Computed values

r2SCAN + spin-orbit coupling gives Cu2CdGeTeSe3 (Cm) a valence-band spin splitting of 17 meV, a coefficient α of the SOC-induced valence-band spin splitting of 1.5 eV Å, a spin splitting of the conduction band of 11 meV and a conduction-band spin-splitting coefficient α of 1.4 eV Å. r2SCAN meta-GGA predicts that La2Sc2Sn2O (I4/mmm) has a log-log slope of magnetic moment versus volume of 0.25 and a B of 74.9 GPa. r2SCAN+rVV10 predicts that amorphous Si₃₆.₁Zr₄.₉O₁₃N₄₆ (remark: a learned potential made the glass) has a phonon heat capacity C_v(500 K) in the harmonic approximation of 0.843 kJ/(kg K) and a phonon heat capacity C_v(600 K) in the harmonic approximation of 0.901 kJ/(kg K). r2SCAN+rVV10 gives C₁₉H₅₂Br (Pmm2) an E_form of -0.18 eV/atom.